Simulation summary

Compound	Space group	Theory	Orientationally averaged refractive index in the long-wavelength limit
InN5Sc4	No. 87	PBEsol	3.168